Calculated properties

The (131) surface of FeCoB (Fmmm) was studied in GGA-PBEsol, where its specific surface energy equals 3.02 J/m2. orthorhombic K$_{3}$InP$_{2}$ (Ibam, no. 72) was studied in HSE06, where its computed bandgap energy equals 1.63 eV.